DFT results

Formula; Space group; Case; Functional; Result
AlGa₂I₅(010) slab; #14; against: Si; HSE06, with the vacuum from r2SCAN; "surface HSE06-calculated ionization energy (IE) 6.30 eV; surface HSE06 electron affinity 2.82 eV"
Al₃CuP₂Se₂(001) slab; #115; -; HSE06, with the vacuum from r2SCAN+rVV10; "surface HSE06-calculated ionization energy (IE) 5.41 eV; surface HSE06 electron affinity 3.52 eV"
HgAl2Te4; I-4; (100) surface; HSE06, with the vacuum from r2SCAN+rVV10; "surface HSE06-calculated ionization energy (IE) 6.12 eV; electron affinity χ of the lowest-energy surface calculated with HSE06 4.29 eV"
Ba₃Br₂Ga₂O₅(001) slab; #139; -; HSE06, with the vacuum from r2SCAN+rVV10; "surface HSE06-calculated ionization energy (IE) 7.62 eV; electron affinity χ of the lowest-energy surface calculated with HSE06 4.94 eV"
Al₂CdTe₄(103) slab; #121; -; HSE06, with the vacuum from r2SCAN; "surface HSE06-calculated ionization energy (IE) 6.05 eV; surface HSE06 electron affinity 3.93 eV"